DFT results

C₄H₁₄N₂O₇S₂Zn (space group P-1) | r2SCAN+rVV10 | 2p orbital population per C atom (occupied states): 2.8 | carbon 2p band centre (filled states only, valence band top at zero): -6.00 eV | 2p orbital population per O atom (occupied states): 5.0 | oxygen 2p band centre (filled states only, valence band top at zero): -3.68 eV | 3p orbital population per S atom (occupied states): 2.1 | sulfur 3p band centre (filled states only, valence band top at zero): -5.20 eV
Nb(AsF₆)F₄ (space group P-1) | r2SCAN+rVV10 | 4d orbital population per Nb atom (occupied states): 2.2 | niobium 4d band centre (filled states only, valence band top at zero): -3.23 eV | 4s orbital population per As atom (occupied states): 0.6 | arsenic 4s band centre (filled states only, valence band top at zero): -8.42 eV | 4p orbital population per As atom (occupied states): 0.9 | arsenic 4p band centre (filled states only, valence band top at zero): -4.59 eV
Nb₂Te₄O₁₃ (space group P-1) | r2SCAN meta-GGA | 4d orbital population per Nb atom (occupied states): 2.5 | niobium 4d band centre (filled states only, valence band top at zero): -4.07 eV | 5s orbital population per Te atom (occupied states): 1.4 | tellurium 5s band centre (filled states only, valence band top at zero): -8.02 eV | 5p orbital population per Te atom (occupied states): 1.8 | tellurium 5p band centre (filled states only, valence band top at zero): -4.42 eV
FeNiGe₄ (space group I4/mcm) | r2SCAN meta-GGA | 3d orbital population per Fe atom (occupied states): 6.9 | normalized first moment of the occupied Fe 3d projected density of states about EF: -2.41 eV | 3d orbital population per Ni atom (occupied states): 8.9 | normalized first moment of the occupied Ni 3d projected density of states about EF: -2.41 eV | 4s orbital population per Ge atom (occupied states): 1.5 | normalized first moment of the occupied Ge 4s projected density of states about EF: -8.72 eV
YV₂B₆ (space group P6/mmm) | r2SCAN meta-GGA | 4d orbital population per Y atom (occupied states): 2.3 | normalized first moment of the occupied Y 4d projected density of states about EF: -4.45 eV | 3d orbital population per V atom (occupied states): 3.7 | normalized first moment of the occupied V 3d projected density of states about EF: -2.47 eV | 2p orbital population per B atom (occupied states): 2.5 | normalized first moment of the occupied B 2p projected density of states about EF: -4.79 eV
AcH(CN₂) (space group Cmcm) | r2SCAN meta-GGA | 2p orbital population per N atom (occupied states): 3.7 | nitrogen 2p band centre (filled states only, valence band top at zero): -3.25 eV | 1s orbital population per H atom (occupied states): 1.2 | hydrogen 1s band centre (filled states only, valence band top at zero): -0.76 eV
TiRuB (space group Pbam) | r2SCAN meta-GGA | 3d orbital population per Ti atom (occupied states): 2.8 | normalized first moment of the occupied Ti 3d projected density of states about EF: -2.39 eV | 4d orbital population per Ru atom (occupied states): 7.2 | normalized first moment of the occupied Ru 4d projected density of states about EF: -2.89 eV | 2p orbital population per B atom (occupied states): 2.6 | normalized first moment of the occupied B 2p projected density of states about EF: -3.85 eV
K₂TlAgBr₅ (space group Cmc2₁) | r2SCAN+rVV10 | 3p orbital population per K atom (occupied states): 6.0 | potassium 3p band centre (filled states only, valence band top at zero): -12.90 eV | 6s orbital population per Tl atom (occupied states): 1.6 | thallium 6s band centre (filled states only, valence band top at zero): -4.61 eV | 6p orbital population per Tl atom (occupied states): 1.1 | 4d orbital population per Ag atom (occupied states): 9.9
K₂SrIn₇ (space group Cmcm) | r2SCAN meta-GGA | 3p orbital population per K atom (occupied states): 6.0 | normalized first moment of the occupied K 3p projected density of states about EF: -15.27 eV | 5s orbital population per In atom (occupied states): 1.2 | normalized first moment of the occupied In 5s projected density of states about EF: -5.53 eV | 5p orbital population per In atom (occupied states): 2.2 | normalized first moment of the occupied In 5p projected density of states about EF: -2.43 eV
BaCa2LaNi (space group P4/mmm) | r2SCAN meta-GGA | 5p orbital population per Ba atom (occupied states): 6.0 | normalized first moment of the occupied Ba 5p projected density of states about EF: -14.46 eV | 5d orbital population per La atom (occupied states): 2.8 | normalized first moment of the occupied La 5d projected density of states about EF: -1.25 eV | 4f orbital population per La atom (occupied states): 0.2 | normalized first moment of the occupied La 4f projected density of states about EF: -1.39 eV
Nb12In3Si (space group Pmmm) | r2SCAN meta-GGA | 3p orbital population per Si atom (occupied states): 2.8 | normalized first moment of the occupied Si 3p projected density of states about EF: -3.39 eV
LaSc₂Pt₂ (space group I4/mmm) | r2SCAN meta-GGA | 5d orbital population per Pt atom (occupied states): 8.9 | normalized first moment of the occupied Pt 5d projected density of states about EF: -3.87 eV